Simulation summary

[r²SCAN] Y11Mn12C18 [I-43m]: principal EFG component Vzz at the Mn site = 5.01 ×10²¹ V/m², manganese electric field gradient (EFG) asymmetry parameter = 0.64, magnitude of e²qQ/h at the Mn site = 40.0 MHz, frequency of the uppermost Mn NQR line = 11.2 MHz
[r²SCAN] V4ReRu [P4/mmm]: principal EFG component Vzz at the Re site = -0.46 ×10²¹ V/m², rhenium electric field gradient (EFG) asymmetry parameter = 0.00, magnitude of e²qQ/h at the Re site = 21.4 MHz, frequency of the uppermost Re NQR line = 6.42 MHz, principal EFG component Vzz at the Ru site = -3.55 ×10²¹ V/m², ruthenium electric field gradient (EFG) asymmetry parameter = 0.00
[r2SCAN+rVV10] FrBiHgTe3 [Cmcm]: principal EFG component Vzz at the Fr site = 9.57 ×10²¹ V/m², francium electric field gradient (EFG) asymmetry parameter = 0.02, principal EFG component Vzz at the Bi site = 12.6 ×10²¹ V/m², bismuth electric field gradient (EFG) asymmetry parameter = 0.17, magnitude of e²qQ/h at the Bi site = 129 MHz, frequency of the uppermost Bi NQR line = 21.4 MHz
[r2SCAN+rVV10] Sb3AsTe6 [P2_1/m]: principal EFG component Vzz at the As site = -7.94 ×10²¹ V/m², arsenic electric field gradient (EFG) asymmetry parameter = 0.33, magnitude of e²qQ/h at the As site = 59.7 MHz, frequency of the uppermost As NQR line = 30.4 MHz
[r2SCAN+U] PbMnO(BO3) [Pnma]: principal EFG component Vzz at the B site = 2.55 ×10²¹ V/m², boron electric field gradient (EFG) asymmetry parameter = 0.26, magnitude of e²qQ/h at the B site = 2.50 MHz, frequency of the uppermost B NQR line = 1.27 MHz
[r²SCAN] MnNi2RhN [P4/mmm]: principal EFG component Vzz at the Mn site = -6.27 ×10²¹ V/m², manganese electric field gradient (EFG) asymmetry parameter = 0.00, magnitude of e²qQ/h at the Mn site = 50.0 MHz, frequency of the uppermost Mn NQR line = 15.0 MHz, principal EFG component Vzz at the Ni site = 2.37 ×10²¹ V/m², nickel electric field gradient (EFG) asymmetry parameter = 0.63
[r²SCAN] Ag5Zn2Al [Pbam]: principal EFG component Vzz at the Zn site = 0.48 ×10²¹ V/m², zinc electric field gradient (EFG) asymmetry parameter = 0.48, magnitude of e²qQ/h at the Zn site = 1.40 MHz, frequency of the uppermost Zn NQR line = 0.404 MHz, principal EFG component Vzz at the Al site = -0.48 ×10²¹ V/m², aluminum electric field gradient (EFG) asymmetry parameter = 0.37
[r²SCAN] YNi5Ga7 [Imm2]: principal EFG component Vzz at the Y site = 3.06 ×10²¹ V/m², yttrium electric field gradient (EFG) asymmetry parameter = 0.75
[r²SCAN] AcIrSbO [P4/nmm]: principal EFG component Vzz at the O site = 0.94 ×10²¹ V/m², oxygen electric field gradient (EFG) asymmetry parameter = 0.00, magnitude of e²qQ/h at the O site = 0.584 MHz, frequency of the uppermost O NQR line = 0.175 MHz
[r²SCAN] BaRh2SnP [I4mm]: principal EFG component Vzz at the Ba site = -8.45 ×10²¹ V/m², barium electric field gradient (EFG) asymmetry parameter = 0.00, magnitude of e²qQ/h at the Ba site = 48.2 MHz, frequency of the uppermost Ba NQR line = 24.1 MHz, principal EFG component Vzz at the Rh site = 3.16 ×10²¹ V/m², rhodium electric field gradient (EFG) asymmetry parameter = 0.42
[r²SCAN] Ag2CuTe2S6 [C2/m]: principal EFG component Vzz at the Ag site = 5.55 ×10²¹ V/m², silver electric field gradient (EFG) asymmetry parameter = 0.00, principal EFG component Vzz at the Cu site = 2.21 ×10²¹ V/m², copper electric field gradient (EFG) asymmetry parameter = 0.76, magnitude of e²qQ/h at the Cu site = 11.8 MHz, frequency of the uppermost Cu NQR line = 6.43 MHz
[r²SCAN] Ca2RhSbO6 [P2_1/c]: principal EFG component Vzz at the Ca site = -2.58 ×10²¹ V/m², calcium electric field gradient (EFG) asymmetry parameter = 0.26, magnitude of e²qQ/h at the Ca site = 2.54 MHz, frequency of the uppermost Ca NQR line = 0.542 MHz, principal EFG component Vzz at the Rh site = 0.64 ×10²¹ V/m², rhodium electric field gradient (EFG) asymmetry parameter = 0.87
[r²SCAN] GaNb4Se4S4 [F-43m]: principal EFG component Vzz at the Ga site = 0.00 ×10²¹ V/m², principal EFG component Vzz at the Nb site = 2.51 ×10²¹ V/m², niobium electric field gradient (EFG) asymmetry parameter = 0.00, magnitude of e²qQ/h at the Nb site = 19.5 MHz, frequency of the uppermost Nb NQR line = 3.24 MHz, principal EFG component Vzz at the Se site = 16.8 ×10²¹ V/m²
[r²SCAN] KNa3Zn2Ge2 [Pm]: principal EFG component Vzz at the K site = -1.37 ×10²¹ V/m², potassium electric field gradient (EFG) asymmetry parameter = 0.37, magnitude of e²qQ/h at the K site = 2.00 MHz, frequency of the uppermost K NQR line = 1.02 MHz, principal EFG component Vzz at the Zn site = -13.6 ×10²¹ V/m²
[r²SCAN] LaScGa4 [P6/mmm]: principal EFG component Vzz at the La site = -1.31 ×10²¹ V/m², lanthanum electric field gradient (EFG) asymmetry parameter = 0.00, magnitude of e²qQ/h at the La site = 6.54 MHz, frequency of the uppermost La NQR line = 1.40 MHz, principal EFG component Vzz at the Sc site = -1.03 ×10²¹ V/m², scandium electric field gradient (EFG) asymmetry parameter = 0.00
[r2SCAN+U] Sr3Mn2WO9 [P-3m1]: principal EFG component Vzz at the Mn site = -0.43 ×10²¹ V/m², manganese electric field gradient (EFG) asymmetry parameter = 0.00, magnitude of e²qQ/h at the Mn site = 3.43 MHz, frequency of the uppermost Mn NQR line = 1.03 MHz, principal EFG component Vzz at the W site = -0.33 ×10²¹ V/m², tungsten electric field gradient (EFG) asymmetry parameter = 0.00
[r²SCAN] MnNiIr6 [P4/mmm]: principal EFG component Vzz at the Mn site = -0.10 ×10²¹ V/m², manganese electric field gradient (EFG) asymmetry parameter = 0.00, magnitude of e²qQ/h at the Mn site = 0.795 MHz, frequency of the uppermost Mn NQR line = 0.238 MHz, principal EFG component Vzz at the Ni site = 0.33 ×10²¹ V/m², nickel electric field gradient (EFG) asymmetry parameter = 0.00
[r2SCAN+rVV10] CaInGaBi [Pmmm]: principal EFG component Vzz at the Bi site = 56.0 ×10²¹ V/m², bismuth electric field gradient (EFG) asymmetry parameter = 0.05, magnitude of e²qQ/h at the Bi site = 571 MHz, frequency of the uppermost Bi NQR line = 95.2 MHz
[r²SCAN] La2Rh2GeSi [P4mm]: principal EFG component Vzz at the Si site = -0.50 ×10²¹ V/m², silicon electric field gradient (EFG) asymmetry parameter = 0.00
[r²SCAN] La2Pd9Al [Cmmm]: principal EFG component Vzz at the La site = 11.0 ×10²¹ V/m², lanthanum electric field gradient (EFG) asymmetry parameter = 0.03, magnitude of e²qQ/h at the La site = 54.8 MHz, frequency of the uppermost La NQR line = 11.8 MHz, principal EFG component Vzz at the Al site = 3.25 ×10²¹ V/m², aluminum electric field gradient (EFG) asymmetry parameter = 0.52
[r²SCAN] SrSeO3 [P2_1/m]: principal EFG component Vzz at the Sr site = -3.84 ×10²¹ V/m², strontium electric field gradient (EFG) asymmetry parameter = 0.33, magnitude of e²qQ/h at the Sr site = 28.3 MHz, frequency of the uppermost Sr NQR line = 4.68 MHz, principal EFG component Vzz at the Se site = -35.0 ×10²¹ V/m², selenium electric field gradient (EFG) asymmetry parameter = 0.03
[r2SCAN+rVV10] Rb3KTh2Te6 [C2/m]: principal EFG component Vzz at the K site = 1.41 ×10²¹ V/m², potassium electric field gradient (EFG) asymmetry parameter = 0.53, magnitude of e²qQ/h at the K site = 2.05 MHz, frequency of the uppermost K NQR line = 1.07 MHz, principal EFG component Vzz at the Th site = -10.4 ×10²¹ V/m², thorium electric field gradient (EFG) asymmetry parameter = 0.86
[r2SCAN+rVV10] Y6CrTe2 [P-62m]: principal EFG component Vzz at the Cr site = 2.35 ×10²¹ V/m², chromium electric field gradient (EFG) asymmetry parameter = 0.00, magnitude of e²qQ/h at the Cr site = 8.54 MHz, frequency of the uppermost Cr NQR line = 4.27 MHz, principal EFG component Vzz at the Te site = -3.23 ×10²¹ V/m², tellurium electric field gradient (EFG) asymmetry parameter = 0.00
[r2SCAN+rVV10] BaInGeF [P4/nmm]: principal EFG component Vzz at the Ba site = 4.64 ×10²¹ V/m², barium electric field gradient (EFG) asymmetry parameter = 0.00, magnitude of e²qQ/h at the Ba site = 26.5 MHz, frequency of the uppermost Ba NQR line = 13.2 MHz, principal EFG component Vzz at the In site = -5.40 ×10²¹ V/m², indium electric field gradient (EFG) asymmetry parameter = 0.00